DFT results

Task: estimate the PBEsol result for Ag1 Ta3 (C2/m).
Answer: volume of the conventional unit cell (16 atoms) 278.9 Å³

Task: estimate the r2SCAN+rVV10 result for Cl1 F1 O2 Sb2 (P-1).
Answer: unit cell volume 226.0 Å³ and number of formula units Z 2

Q: What does r²SCAN give for Cu2 I3 Rb1 (Cmcm)?
A: The unit-cell volume is 833.5 Å³ and the number of formula units Z is 4.

Q: What does MACE-MPA-0 (machine-learned potential) give for Cu3 Ni1 (R-3m)?
A: The volume of the conventional unit cell (hexagonal axes) is 140.3 Å³ and the number of atoms in the cell is 12.

Q: What does optB88-vdW give for NiB (I41/amd)?
A: The unit cell volume is 130.2 Å³, the number of formula units Z is 8 and the volume per atom is 8.137 Å³.

Task: estimate the r²SCAN result for Ge5 Sr3 (Cmcm).
Answer: volume of the conventional unit cell (32 atoms) 824.0 Å³

Task: estimate the HISS result for Y8CoIr3Pd2 (Pm).
Answer: unit-cell volume (14 atoms) 314.7 Å³

Task: estimate the r²SCAN result for Hf1 Nb1 O6 Pb2 (P4/mmm).
Answer: unit cell volume (Z = 1) 136.8 Å³

Task: estimate the MACE-MPA-0 (machine-learned potential) result for Cr5 Ir1 (P4/mmm).
Answer: unit cell volume 74.62 Å³, number of formula units Z 1 and volume per atom 12.44 Å³

Task: estimate the LDA result for HfPb (Cmcm).
Answer: cell volume 186.4 Å³ and number of atoms in the cell 8

Task: estimate the PET-OMat-S (machine-learned potential) result for Li1 Mo1 Nb1 O6 (R3).
Answer: volume of the unit cell (hexagonal axes) 332.5 Å³ and number of atoms in the cell 27

Task: estimate the LDA result for Cl1 I1 K2 (C2/m).
Answer: unit cell volume 531.7 Å³, number of formula units Z 4 and volume per atom 33.23 Å³

Q: What does r²SCAN give for Al5 Cu3 Mn1 Ni4 Ti1 (R3m)?
A: The volume of the unit cell (hexagonal axes) is 520.4 Å³ and the number of formula units Z is 3.

Q: What does PBE+D3(BJ) give for Cu1 I2 (P4/mmm)?
A: The cell volume is 112.2 Å³, the number of atoms in the cell is 3 and the volume per atom is 37.39 Å³.

Q: What does r2SCAN+D3(BJ) give for Ag2 Sn1 Te3 (Cmc21)?
A: The unit cell volume is 791.6 Å³ and the number of atoms in the cell is 24.

Q: What does LDA give for TiMn2Ga (Fm-3m)?
A: The unit-cell volume is 195.3 Å³ and the number of atoms in the cell is 16.

Q: What does PBEsol give for Cr1 Ti5 (Cmmm)?
A: The unit cell volume is 187.2 Å³ and the number of atoms in the cell is 12.

Task: estimate the r²SCAN result for V3Hg (Pm-3n) (remark: doubtful).
Answer: unit cell volume (8 atoms) 120.5 Å³

Task: estimate the HSE06 result for kesterite Ag2ZnSiS4.
Answer: unit cell volume 337.2 Å³ and number of atoms in the cell 16

Task: estimate the r²SCAN result for Ga3 N2 P1 (R3).
Answer: conventional cell volume (hexagonal axes, Z = 6) 507.4 Å³

Q: What does r2SCAN+rVV10 give for C5H12N2O3 (P2/c)?
A: The unit-cell volume (Z = 2) is 353.3 Å³.

Q: What does r²SCAN give for Li2CdHfS4 (Pmn21)?
A: The unit-cell volume is 369.0 Å³ and the number of formula units Z is 2.

Task: estimate the r²SCAN result for Sc8OsAg2 (C2/m).
Answer: volume of the unit cell 473.0 Å³, number of atoms in the cell 22 and volume per atom 21.50 Å³

Task: estimate the optPBE-vdW result for Sc2 Si1 (P-3m1).
Answer: conventional cell volume (3 atoms) 74.09 Å³